GaCrWO6 (space group P42nm)
functional: r2SCAN+U
remark: without LO-TO splitting
maximum zone-center phonon frequency (no LO-TO splitting): 865 cm-1

CeMnO(AsO₄) (space group C2/c)
functional: r2SCAN+U
formation energy relative to the convex hull: 160 meV/atom
ρ_calc: 4.28 g/cm3

Mg3Ag3Ga2 (space group P-62m)
functional: r²SCAN
C11: 123 GPa
C12: 49.0 GPa
C13: 47.9 GPa
C33: 78.7 GPa
C44: 34.1 GPa

Sc₃Zr₃IrTe₂ (space group P-62m)
functional: PBEsol + SOC
Fermi-surface rms of the electron group velocity: 0.29 ×10⁶ m/s
logarithmic average phonon frequency ω_log: 11 meV
coupling-weighted RMS phonon energy: 16 meV
EPC constant λ × second moment of the phonon energy ⟨ω²⟩: 120 meV²
phonon energy at 50% of the integrated e-ph coupling strength λ: 14 meV
highest phonon energy ħω_max: 28 meV

Ca4Cu2Al3 (space group C2/m)
functional: r²SCAN
ρλ along the worst axis: 29.4 ×10⁻¹⁶ Ω m²

AgGaGeS₄ (space group P1)
functional: r²SCAN
magnetic moment: 0.00 Bohr magnetons per atom

double perovskite Ba₂NiMoO₆(331) slab
functional: r2SCAN+U
remark: may be polar
surface energy: 1.17 J/m²

NaFeZr₂F₁₁ (space group C2/m)
functional: r2SCAN+U
mean-field estimate of the ordering temperature: 1.3 K
Curie–Weiss temperature: -1.6 K

Bi2Fe2Al2O9 (space group Pbam)
functional: r2SCAN+U
∂E_g/∂p: 4.6 meV/GPa
theoretical bandgap volume deformation potential α_V: -0.46 eV
theoretical dE_g^dir/d ln V: -0.60 eV
fractional change in magnetic moment per fractional change in volume: 0.03
B: 100 GPa

Ba₃Rh₄Ge₄ (space group I-43m)
functional: r²SCAN
theoretical energy gap: 0.00 eV

monoclinic HfO₂ (space group P2₁/c), La_{Hf}–Liᵢ
functional: PBE0
remark: some electrons of La_Hf–Li_i(-2) may be the host's own; some electrons of Li_i(-1) may be the host's own
pair binding energy (La_{Hf}⁻ + Liᵢ⁻ -> (La_{Hf}-Liᵢ)²⁻, energy cost of separating the pair): 0.02 eV

MgGaAl₂ (space group P4/mmm)
functional: r²SCAN
optical absorption per unit volume of a small spherical particle in water between 400 and 700 nm: 3.6 μm²/μm³
optical absorption per unit volume of a small spherical particle in water between 700 and 1350 nm: 1.6 μm²/μm³

LaCuZnAs₂ (space group P3m1)
functional: r2SCAN shifted to the HSE06 gap
static refractive index n(0): 3.92
electronic contribution to the dielectric constant: 15.4
refractive index n (λ = 589 nm): 4.21
birefringence Δn at long wavelengths: 0.107
optical anisotropy Δn (589 nm): 0.406
optical absorption edge at 1 μm⁻¹ (direct transitions only): 1.22 eV

P63/mmc LaSeF(0001) on R-3m YOF(0001)
functional: r2SCAN+rVV10 with HSE06 band edges
valence band discontinuity ΔE_v (positive if higher in LaSeF): 2.04 eV
conduction band discontinuity ΔE_c (positive if higher in LaSeF): -2.17 eV

NbV₅(PO₄)₆ (space group P1)
functional: HSE
theoretical energy gap: 1.86 eV

Sc5Ge4 (space group Pnma), (100) surface, ending in 2 Sc over Ge
functional: r²SCAN
surface energy: 1.39 J/m²

WMo2Al8 (space group C2/m), (100) surface, 9.0 Å film
functional: PBEsol+DMFT
long-time d-shell moment in the paramagnet (maximum over sites): 0.447 Bohr magnetons
largest instantaneous d-shell magnetic moment: 1.793 Bohr magnetons
mass enhancement m*/m: 1.199

YAuAgIn (space group F-43m)
functional: HSE
lowest zone-center optical phonon frequency (negative if imaginary): 77.07 cm-1

Zn₃Fe₂SiS₈(10-1) slab (space group P2₁)
functional: r²SCAN
surface energy: 0.41 J/m²

V₃C (space group Pnma)
functional: r²SCAN
Re ε_r at 633 nm wavelength: 3.3
imaginary part of the relative permittivity at 633 nm: 29

Mg₂CdZn₂Te₅ (space group I-4m2)
functional: r2SCAN+rVV10 and r2SCAN
electron polaron coupling constant α: 0.394
electron polaron binding energy: 11 meV
effective mass of the electron polaron: 0.16 mₑ
Frohlich coupling strength for holes: 0.804
binding energy of the hole polaron: 22 meV
hole effective mass including the polaron correction: 0.63 mₑ

Rb₃SrCe₂O₆ (space group C2/m)
functional: r2SCAN+U
principal component of the electric field gradient at the strontium site: 9.27 ×10²¹ V/m²
strontium electric field gradient (EFG) asymmetry parameter: 0.05
Sr NQCC (absolute value): 68.3 MHz
Sr NQR frequency ν_NQR (highest line): 11.4 MHz

VRuAs (space group F-43m)
functional: r²SCAN
static relative permittivity: 45.0

CdBeTe₂ (space group I-42d), V_{Te}
functional: r2SCAN+rVV10 with HSE06 band edges
remark: further charges may be stable
emission bandwidth at 300 K for electron capture by a center of charge +2: 0.50 eV

RuAg₃Cu₄ (space group P2/m)
functional: r²SCAN
formation enthalpy: 0.29 eV per atom

Cu₂HgO₄ (space group I4₁/a), conduction-band electrons
functional: r2SCAN + SOC
remark: The undoped crystal's own electrons and holes change the coefficient by 10 μV/K or more up to 10¹⁹ per cm³ at 600 K and up to 10²⁰ at 900 K, and the second set's often at heavier doping and lower temperature too. Those values hang on the gap, and on giving electrons and holes the same relaxation time. r2SCAN usually makes a gap too narrow. HSE06 gives these bands a gap of 1.58 eV
Seebeck coefficient S at T = 600 K and doping concentration 1e+18 cm⁻³: -308 uV/K
Seebeck coefficient S at T = 600 K and doping concentration 1e+19 cm⁻³: -391 uV/K
Seebeck coefficient S at T = 600 K and doping concentration 1e+20 cm⁻³: -287 uV/K
Seebeck coefficient S at T = 600 K and doping concentration 1e+21 cm⁻³: -111 uV/K

YCu2 (space group Imma)
functional: r²SCAN
superconducting critical temperature T_c at μ* = 0.10: 1.3 K
superconducting critical temperature T_c at μ* = 0.16: 0.37 K

BaAu₂SnS₄ (space group C222₁), hole transport
functional: r2SCAN + SOC
remark: The undoped crystal's own electrons and holes change the coefficient by 10 μV/K or more up to 10¹⁸ per cm³ at 900 K, and the second set's often at heavier doping and lower temperature too. Those values hang on the gap, and on giving electrons and holes the same relaxation time. r2SCAN usually makes a gap too narrow. HSE06 gives these bands a gap of 1.40 eV
Seebeck coefficient S at T = 900 K and doping concentration 1e+18 cm⁻³: 538 uV/K
Seebeck coefficient S at T = 900 K and doping concentration 1e+19 cm⁻³: 368 uV/K
Seebeck coefficient S at T = 900 K and doping concentration 1e+20 cm⁻³: 182 uV/K
Seebeck coefficient S at T = 900 K and doping concentration 1e+21 cm⁻³: 44 uV/K

CuSnIrS₄(100) slab (space group Imma), terminated by half a plane of Sn over S, from the bulk band edges
functional: HSE
surface electron affinity: 4.05 eV

In₄GaP₄Sb (space group Imm2), at 6 GPa
functional: GGA-PBEsol
volume: 23.9 A^3/atom

Rb₂K₄AuO (space group P1)
functional: r²SCAN
formation enthalpy: -0.50 eV per atom

Sc₃Zr₂TaN₆ (space group C2/m)
functional: r²SCAN
ω_p: 5.88 eV
rms Fermi velocity ⟨v_F²⟩^(1/2): 7.32 ×10⁵ m/s
ρλ: 10.9 ×10⁻¹⁶ Ω m²
smallest principal plasma frequency: 5.28 eV
maximum Drude plasma frequency: 6.16 eV
electrical resistivity times electron mean free path (ρ·λ) for transport along the best axis: 10.0 ×10⁻¹⁶ Ω m²